First-principles data

| Formula | Symmetry | Theory | Result |
|---|---|---|---|
| Sr₃Pt₂Sn₃ | Cmcm | r²SCAN | NN Pt–Sn separation 2.71 Å; NN Sr–Sn separation 3.29 Å; NN Sr–Pt separation 3.30 Å |
| BiP (bismuth monophosphide) | C2/m | r2SCAN+rVV10 | distance between nearest phosphorus atoms 2.20 Å; NN Bi–P separation 2.77 Å |
| C₁₄H₂₆CdN₂O₁₄S₂ | P-1 | r2SCAN+rVV10 | NN H–O separation 0.98 Å; NN H–C separation 1.08 Å; NN N–C separation 1.29 Å; distance between nearest carbon atoms 1.39 Å; NN O–S separation 1.45 Å; NN Cd–O separation 2.26 Å |
| TmNiGa₄ | Cmcm | r²SCAN | NN Ni–Ga separation 2.32 Å; distance between nearest gallium atoms 2.59 Å; NN Tm–Ga separation 2.85 Å |